1T-SiTe2 [P-3m1] / DFT-LDA / unit cell volume (3 atoms) 77.36 Å³